Simulation summary

1. rhombohedral K2RuW3O12 (R-3m): r2SCAN meta-GGA K-site V_zz -0.137 ×10²¹ V/m², asymmetry parameter of the electric field gradient at K 0.28, absolute value of the nuclear quadrupole coupling constant of potassium 0.199 MHz, K NQR frequency ν_NQR (highest line) 0.101 MHz, Ru-site V_zz 18.9 ×10²¹ V/m², asymmetry parameter of the electric field gradient at Ru 0.10
2. monoclinic Tl2MgBr8 (C2/c): r²SCAN+rVV10 Tl-site V_zz -15.9 ×10²¹ V/m², asymmetry parameter of the electric field gradient at Tl 0.91, Mg-site V_zz -0.31 ×10²¹ V/m², asymmetry parameter of the electric field gradient at Mg 0.24, absolute value of the nuclear quadrupole coupling constant of magnesium 1.48 MHz, Mg NQR frequency ν_NQR (highest line) 0.440 MHz
3. orthorhombic ScMg2Pt (Cmcm): r2SCAN meta-GGA Sc-site V_zz 5.28 ×10²¹ V/m², asymmetry parameter of the electric field gradient at Sc 0.46, absolute value of the nuclear quadrupole coupling constant of scandium 28.1 MHz, Sc NQR frequency ν_NQR (highest line) 5.89 MHz, Mg-site V_zz -1.45 ×10²¹ V/m², asymmetry parameter of the electric field gradient at Mg 0.80
4. orthorhombic Sr2Au3Zn2 (Cmcm): r2SCAN meta-GGA Zn-site V_zz -2.34 ×10²¹ V/m², asymmetry parameter of the electric field gradient at Zn 0.63, absolute value of the nuclear quadrupole coupling constant of zinc 6.90 MHz, Zn NQR frequency ν_NQR (highest line) 1.94 MHz
5. tetragonal VCr2Co5 (I4/mmm): r2SCAN meta-GGA V-site V_zz -0.01 ×10²¹ V/m², Cr-site V_zz -2.65 ×10²¹ V/m², asymmetry parameter of the electric field gradient at Cr 0.00, absolute value of the nuclear quadrupole coupling constant of chromium 9.63 MHz, Cr NQR frequency ν_NQR (highest line) 4.81 MHz
6. hexagonal Nb2NiGa3 (P63/mmc): r2SCAN meta-GGA Nb-site V_zz -2.43 ×10²¹ V/m², asymmetry parameter of the electric field gradient at Nb 0.00, absolute value of the nuclear quadrupole coupling constant of niobium 18.8 MHz, Nb NQR frequency ν_NQR (highest line) 3.14 MHz, Ni-site V_zz 1.32 ×10²¹ V/m², asymmetry parameter of the electric field gradient at Ni 0.00
7. tetragonal VMnFe2 (P4/mmm): r2SCAN meta-GGA V-site V_zz 2.30 ×10²¹ V/m², asymmetry parameter of the electric field gradient at V 0.00, absolute value of the nuclear quadrupole coupling constant of vanadium 2.90 MHz, V NQR frequency ν_NQR (highest line) 0.621 MHz, Mn-site V_zz -1.25 ×10²¹ V/m², asymmetry parameter of the electric field gradient at Mn 0.00
8. GdRu2Si2 (I4/mmm): r2SCAN meta-GGA Gd-site V_zz -19.3 ×10²¹ V/m², asymmetry parameter of the electric field gradient at Gd 0.00, absolute value of the nuclear quadrupole coupling constant of gadolinium 594 MHz, Gd NQR frequency ν_NQR (highest line) 297 MHz, Ru-site V_zz 6.22 ×10²¹ V/m², asymmetry parameter of the electric field gradient at Ru 0.00
9. hexagonal La3Rh2PtSn3 (P-62m): r2SCAN meta-GGA Sn-site V_zz 10.1 ×10²¹ V/m², asymmetry parameter of the electric field gradient at Sn 0.61
10. tetragonal V15WFe4 (P4/mmm): r2SCAN meta-GGA W-site V_zz 14.9 ×10²¹ V/m², asymmetry parameter of the electric field gradient at W 0.00
11. monoclinic C7H2ClF3O2 (P21/c): r²SCAN+rVV10 Cl-site V_zz 38.8 ×10²¹ V/m², asymmetry parameter of the electric field gradient at Cl 0.13, absolute value of the nuclear quadrupole coupling constant of chlorine 76.6 MHz, Cl NQR frequency ν_NQR (highest line) 38.4 MHz
12. monoclinic Ge3AsP2 (C2/m): r²SCAN+rVV10 As-site V_zz -6.42 ×10²¹ V/m², asymmetry parameter of the electric field gradient at As 0.15, absolute value of the nuclear quadrupole coupling constant of arsenic 48.3 MHz, As NQR frequency ν_NQR (highest line) 24.2 MHz
13. orthorhombic SrAgZn (Pnma): r2SCAN meta-GGA Sr-site V_zz 0.74 ×10²¹ V/m², asymmetry parameter of the electric field gradient at Sr 0.25, absolute value of the nuclear quadrupole coupling constant of strontium 5.45 MHz, Sr NQR frequency ν_NQR (highest line) 0.904 MHz, Ag-site V_zz 4.25 ×10²¹ V/m², asymmetry parameter of the electric field gradient at Ag 0.03
14. Pt5SiAs (P4/mmm): r2SCAN meta-GGA Si-site V_zz 0.29 ×10²¹ V/m², asymmetry parameter of the electric field gradient at Si 0.00, As-site V_zz 6.35 ×10²¹ V/m², asymmetry parameter of the electric field gradient at As 0.00, absolute value of the nuclear quadrupole coupling constant of arsenic 47.7 MHz, As NQR frequency ν_NQR (highest line) 23.9 MHz
15. tetragonal HfPdAl2 (P4/mmm): r2SCAN meta-GGA Hf-site V_zz 12.0 ×10²¹ V/m², asymmetry parameter of the electric field gradient at Hf 0.00, absolute value of the nuclear quadrupole coupling constant of hafnium 975 MHz, Hf NQR frequency ν_NQR (highest line) 209 MHz, Pd-site V_zz 1.30 ×10²¹ V/m², asymmetry parameter of the electric field gradient at Pd 0.00
16. orthorhombic (NH4)2BeF4 (Pnma): r²SCAN+rVV10 Be-site V_zz -0.08 ×10²¹ V/m², asymmetry parameter of the electric field gradient at Be 0.84, absolute value of the nuclear quadrupole coupling constant of beryllium 0.103 MHz, Be NQR frequency ν_NQR (highest line) 0.057 MHz
17. monoclinic Ca6Bi2P (P21/c): r²SCAN+rVV10 Bi-site V_zz -18.0 ×10²¹ V/m², asymmetry parameter of the electric field gradient at Bi 0.33, absolute value of the nuclear quadrupole coupling constant of bismuth 184 MHz, Bi NQR frequency ν_NQR (highest line) 30.3 MHz, P-site V_zz -1.86 ×10²¹ V/m², asymmetry parameter of the electric field gradient at P 0.85
18. tetragonal Zr2Rh5InB2 (P4/mbm): r2SCAN meta-GGA Zr-site V_zz -2.94 ×10²¹ V/m², asymmetry parameter of the electric field gradient at Zr 0.42, absolute value of the nuclear quadrupole coupling constant of zirconium 12.5 MHz, Zr NQR frequency ν_NQR (highest line) 3.64 MHz, In-site V_zz 4.90 ×10²¹ V/m², asymmetry parameter of the electric field gradient at In 0.00
19. Ba2ZnIn2 (C2/m): r2SCAN meta-GGA Zn-site V_zz 1.68 ×10²¹ V/m², asymmetry parameter of the electric field gradient at Zn 0.30, absolute value of the nuclear quadrupole coupling constant of zinc 4.95 MHz, Zn NQR frequency ν_NQR (highest line) 1.46 MHz
20. tetragonal Li2EuGeSe4 (I-42m): r2SCAN meta-GGA Se-site V_zz 32.4 ×10²¹ V/m², asymmetry parameter of the electric field gradient at Se 0.16
21. Sc3Hf2 (C2/c): r2SCAN meta-GGA Hf-site V_zz 12.2 ×10²¹ V/m², asymmetry parameter of the electric field gradient at Hf 0.43, absolute value of the nuclear quadrupole coupling constant of hafnium 994 MHz, Hf NQR frequency ν_NQR (highest line) 209 MHz
22. tetragonal La2CoCu3As4 (P-4m2): r2SCAN meta-GGA La-site V_zz -1.51 ×10²¹ V/m², asymmetry parameter of the electric field gradient at La 0.57, absolute value of the nuclear quadrupole coupling constant of lanthanum 7.50 MHz, La NQR frequency ν_NQR (highest line) 1.55 MHz, Co-site V_zz -11.6 ×10²¹ V/m², asymmetry parameter of the electric field gradient at Co 0.09
23. trigonal BaPbMgBr6 (P-31c): r²SCAN+rVV10 Ba-site V_zz 0.79 ×10²¹ V/m², asymmetry parameter of the electric field gradient at Ba 0.00, absolute value of the nuclear quadrupole coupling constant of barium 4.50 MHz, Ba NQR frequency ν_NQR (highest line) 2.25 MHz, Pb-site V_zz 4.76 ×10²¹ V/m², asymmetry parameter of the electric field gradient at Pb 0.00
24. monoclinic Ba2GaGeP (P21/m): r²SCAN+rVV10 Ga-site V_zz 12.4 ×10²¹ V/m², asymmetry parameter of the electric field gradient at Ga 0.36, absolute value of the nuclear quadrupole coupling constant of gallium 51.4 MHz, Ga NQR frequency ν_NQR (highest line) 26.2 MHz, Ge-site V_zz 3.85 ×10²¹ V/m², asymmetry parameter of the electric field gradient at Ge 0.88
25. SrMoSbO6 (P-31c): r²SCAN+U O-site V_zz 5.37 ×10²¹ V/m², asymmetry parameter of the electric field gradient at O 0.69, absolute value of the nuclear quadrupole coupling constant of oxygen 3.32 MHz, O NQR frequency ν_NQR (highest line) 0.926 MHz
26. tetragonal Ti2MnIr2CuAl2 (P-4m2): r2SCAN meta-GGA Ti-site V_zz 1.36 ×10²¹ V/m², asymmetry parameter of the electric field gradient at Ti 0.94, absolute value of the nuclear quadrupole coupling constant of titanium 8.11 MHz, Ti NQR frequency ν_NQR (highest line) 1.57 MHz, Mn-site V_zz -1.58 ×10²¹ V/m², asymmetry parameter of the electric field gradient at Mn 0.00
27. triclinic C7H6CuMo2N4O7 (P-1): r²SCAN+rVV10 Cu-site V_zz -8.86 ×10²¹ V/m², asymmetry parameter of the electric field gradient at Cu 0.19, absolute value of the nuclear quadrupole coupling constant of copper 47.2 MHz, Cu NQR frequency ν_NQR (highest line) 23.7 MHz
28. tetragonal CaLa3Au4 (I4/mmm): r2SCAN meta-GGA Ca-site V_zz 0.34 ×10²¹ V/m², asymmetry parameter of the electric field gradient at Ca 0.00, absolute value of the nuclear quadrupole coupling constant of calcium 0.336 MHz, Ca NQR frequency ν_NQR (highest line) 0.072 MHz
29. tetragonal Ca2AuGa4Al3 (P-4m2): r2SCAN meta-GGA Ca-site V_zz 0.81 ×10²¹ V/m², asymmetry parameter of the electric field gradient at Ca 0.11, absolute value of the nuclear quadrupole coupling constant of calcium 0.798 MHz, Ca NQR frequency ν_NQR (highest line) 0.171 MHz
30. orthorhombic Nd2Ti3O8Cl2 (Pbcn): r2SCAN meta-GGA Cl-site V_zz -3.85 ×10²¹ V/m², asymmetry parameter of the electric field gradient at Cl 0.94, absolute value of the nuclear quadrupole coupling constant of chlorine 7.61 MHz, Cl NQR frequency ν_NQR (highest line) 4.33 MHz
31. orthorhombic Sr2IrZn (Amm2): r2SCAN meta-GGA Zn-site V_zz -8.25 ×10²¹ V/m², asymmetry parameter of the electric field gradient at Zn 0.36, absolute value of the nuclear quadrupole coupling constant of zinc 24.3 MHz, Zn NQR frequency ν_NQR (highest line) 7.13 MHz
32. tetragonal Ta3W2Ru (P4/mmm): r2SCAN meta-GGA W-site V_zz 9.35 ×10²¹ V/m², asymmetry parameter of the electric field gradient at W 0.00, Ru-site V_zz -5.85 ×10²¹ V/m², asymmetry parameter of the electric field gradient at Ru 0.00, absolute value of the nuclear quadrupole coupling constant of ruthenium 65.1 MHz, Ru NQR frequency ν_NQR (highest line) 19.5 MHz